DFT results

| crystal | space group | case | theory | remark | result |
|---|---|---|---|---|---|
| RhNbO4 | I41md | - | r²SCAN | - | effective mass of electrons in the (001) plane 4.1 m_0; electron effective mass along [001] 1.6 m_0 |
| YRhO3 | Pnma | - | r²SCAN | - | vibrational free energy F_vib at T = 50 K 65 meV atom⁻¹; vibrational free energy F_vib at T = 100 K 64 meV atom⁻¹; vibrational free energy F_vib at T = 200 K 55 meV atom⁻¹; vibrational free energy F_vib at T = 298 K 39 meV atom⁻¹; vibrational free energy F_vib at T = 600 K -46 meV atom⁻¹; vibrational free energy F_vib at T = 1000 K -215 meV atom⁻¹ |
| Ti5V3N2 | I4/mmm | - | r²SCAN | - | aggregate shear-wave velocity VS 4.457 km/s; Debye temperature from elastic constants 620.9 K |
| Pnma YScO3(001) on Im-3m Nb(110) | - | - | r2SCAN+rVV10 | carriers leaked into the film; an idealized interface; this method failed its lab check | frozen-ion inverse interfacial capacitance -2.4 m²/F; additional equivalent oxide thickness (EOT) with clamped ions -0.8 angstrom |
| Ca4GeSe5 | I4 | - | r2SCAN+rVV10 | - | one-dimensional rms displacement of Ca atoms at 0 K 0.052 angstrom; one-dimensional rms displacement of Ge atoms at 0 K 0.054 angstrom; one-dimensional rms displacement of Se atoms at 0 K 0.044 angstrom |
| Hf8Pd | I4/mmm | - | r²SCAN | - | heat of formation -0.03 eV atom⁻¹ |
| Sr3La(CN2)2F5 | Cm | - | r2SCAN+U, scaled to measurement | - | r2SCAN+U-derived photon energy of Mn(II) emission 2.02 eV |
| CaMgGe | Pnma | Li_Ca | HSE | - | charge-state transition level (0/−1) referenced to the VBM 0.00 eV; charge-state transition level (0/−1) under the CBM 0.29 eV |